{"formula": "tetragonal AgGa2AsSe2", "sg": "I-4m2, No. 119", "case": "Ni substitutional on Ga, optimal growth conditions for forming the defect", "xc": "r2SCAN+rVV10 with HSE06 band edges", "formation energy at the VBM for charge state +1 [eV]": 2.07, "formation energy at the VBM for charge state 0 [eV]": 1.36, "formation energy at the VBM for charge state -1 [eV]": 1.73, "formation energy at the VBM for charge state -2 [eV]": 3.09}
{"formula": "Sc3Pd4Ge4", "sg": "Immm", "xc": "r2SCAN", "product of resistivity and electron mean free path along the least favourable axis [×10⁻¹⁶ Ω m²]": 31.4}
{"formula": "orthorhombic Rh2Ir3Pt2", "sg": "Cmmm, No. 65", "xc": "r2SCAN", "absorptive part of the interband relative permittivity at 3 eV": 15, "absorptive part of the interband relative permittivity at 5 eV": 5.3}
{"formula": "orthorhombic SrMg5Ga2", "sg": "Immm, No. 71", "xc": "r2SCAN", "volume-normalised absorption cross-section of a small spherical particle in water over 400–700 nm [μm²/μm³]": 12, "volume-normalised absorption cross-section of a small spherical particle in water over 700–1350 nm [μm²/μm³]": 4.6}
{"formula": "orthorhombic PbBiO2Cl(1 1 0) slab", "sg": "Cmcm, No. 63", "case": "15.3 Å thick film", "xc": "LAK", "surface electron affinity (EA) [eV]": 2.66}
{"formula": "orthorhombic Ga2Te2S", "sg": "Imm2, No. 44", "case": "holes", "xc": "r2SCAN with spin–orbit coupling", "Seebeck coefficient α for a doping density of 1e+18/cm³ at 300 K [μV/K]": 446, "Seebeck coefficient α for a doping density of 1e+19/cm³ at 300 K [μV/K]": 260, "Seebeck coefficient α for a doping density of 1e+20/cm³ at 300 K [μV/K]": 131, "Seebeck coefficient α for a doping density of 1e+21/cm³ at 300 K [μV/K]": 58}
{"formula": "alpha-Al2O3", "xc": "optB88-vdW", "heat of formation [eV per atom]": -3.34, "experiment": "formation enthalpy = -399.09 kcal/mol, or -3.4612 eV/atom (corundum (α), 298 K)"}
{"formula": "orthorhombic CuMnAsS4", "sg": "Imma, No. 74", "xc": "r2SCAN", "product of resistivity and electron mean free path along the least favourable axis [×10⁻¹⁶ Ω m²]": 45.3, "transport spin polarisation [%]": 93}
{"formula": "tetragonal Ca3Zn2Ga", "sg": "P4/mmm, No. 123", "case": "biaxial ε∥ = -1%, (100) plane", "xc": "PET-OMAD-S (machine-learned potential)", "lowest q = 0 optical phonon frequency ν_opt (minus sign if imaginary) [cm-1]": 84.70}
{"formula": "rhombohedral Ta2Ni3Si", "sg": "R-3m, No. 166", "xc": "r2SCAN", "electronic density of states at the Fermi level N(EF) [per eV per atom]": 0.49}
{"formula": "monoclinic Pt5Ge", "sg": "C2/m, No. 12", "xc": "r2SCAN", "plasma energy [eV]": 4.09, "rms Fermi velocity ⟨v_F²⟩^(1/2) [×10⁵ m/s]": 3.89, "figure of merit ρ0λ [×10⁻¹⁶ Ω m²]": 12.5, "lowest plasma frequency ωp [eV]": 3.80, "maximum plasma frequency [eV]": 4.26, "figure of merit ρλ along the optimal transport axis [×10⁻¹⁶ Ω m²]": 11.8}
{"formula": "trigonal BaOsCoO6(11-20) slab", "sg": "P312, No. 149", "case": "10.2 Å thick film", "xc": "PBEsol", "net magnetization [Bohr magnetons per atom]": 0.11}
{"formula": "monoclinic Na3LiZnTeO6", "sg": "C2, No. 5", "xc": "HSE06", "calculated Eg^dir [eV]": 4.38, "calculated SOC-corrected band gap [eV]": 4.30, "calculated lowest direct energy gap with spin–orbit effects [eV]": 4.38}
{"formula": "orthorhombic ScPt2In2", "sg": "Pmmn, No. 59", "case": "neutral Sc vacancy", "xc": "r2SCAN", "M_tot(with vacancy) − M_tot(pristine) [μB]": 0.00}
{"formula": "1:2 ordered perovskite Ba3ZnTa2O9", "xc": "r2SCAN", "high-frequency dielectric constant ε∞": 4.46, "ionic contribution to the dielectric constant": 30.8, "real part of the refractive index": 2.11, "birefringence δ": 0.020, "R (below Eg)": 0.128, "αe [Å³ per formula unit]": 26.4}
{"formula": "monoclinic AgCuCd4", "sg": "C2/m, No. 12", "xc": "r2SCAN", "average distance from the Cd site to its 12 nearest neighbors [Å]": 3.015}
{"formula": "Li2O", "sg": "Fm-3m", "xc": "HSE06+BSE", "binding energy of the lowest zero-momentum exciton [eV]": 0.974, "first bright exciton energy EX [eV]": 6.199, "n_BSE(589 nm)": 1.824, "experiment": "refractive index = 1.644 (cubic, at 589 nm, 298 K)"}
{"formula": "orthorhombic FeAs2", "sg": "Pnnm, No. 58", "case": "holes", "xc": "r2SCAN with spin–orbit coupling", "remark": "The undoped crystal's own electrons and holes change the coefficient by 10 μV/K or more up to 10¹⁹ per cm³ at 600 K and up to 10²⁰ at 900 K, and the second set's often at heavier doping and lower temperature too. Those values, of which some even have their sign reversed, hang on the gap, and on giving electrons and holes the same relaxation time. r2SCAN usually makes a gap too narrow. HSE06 gives these bands a gap of 1.29 eV", "Seebeck coefficient α for a doping density of 1e+18/cm³ at 600 K [μV/K]": -63, "Seebeck coefficient α for a doping density of 1e+19/cm³ at 600 K [μV/K]": 320, "Seebeck coefficient α for a doping density of 1e+20/cm³ at 600 K [μV/K]": 426, "Seebeck coefficient α for a doping density of 1e+21/cm³ at 600 K [μV/K]": 238}
{"formula": "rhombohedral ZnPtO3", "sg": "R-3, No. 148", "case": "holes", "xc": "r2SCAN with spin–orbit coupling", "Seebeck coefficient α for a doping density of 1e+18/cm³ at 900 K [μV/K]": 838, "Seebeck coefficient α for a doping density of 1e+19/cm³ at 900 K [μV/K]": 640, "Seebeck coefficient α for a doping density of 1e+20/cm³ at 900 K [μV/K]": 442, "Seebeck coefficient α for a doping density of 1e+21/cm³ at 900 K [μV/K]": 243}
{"formula": "tetragonal Rb3TeF8", "sg": "I-42m, No. 121", "xc": "r2SCAN", "calculated Eg^dir [eV]": 0.59, "calculated SOC-corrected band gap [eV]": 0.49}
{"formula": "Ag2NiGaF7", "sg": "Imma", "xc": "r2SCAN+U", "pressure shift rate of the highest-frequency vibrational mode [cm-1/GPa]": 8.0, "mode gamma of the highest-energy phonon": 1.18, "minimum mode Grüneisen parameter for frequencies at or above 50 cm-1": -1.5, "K [GPa]": 86}
{"formula": "ZnTe", "xc": "PBEsol", "remark": "doubtful", "static k value": 11.4, "experiment": "static permittivity = 9.7 (zincblende, 300 K)"}
{"formula": "Sc2Pd2Sn", "sg": "P4/mbm", "case": "(100) surface, 7.5 Å film", "xc": "r2SCAN", "work function [eV]": 3.58}